DFT results

According to PBEsol+DMFT, a (110)-oriented film of V2Ga (about 11 Å thick, with Sn for the outermost Ga) has an electronic heat capacity coefficient γ of 17.394 mJ/(mol K²).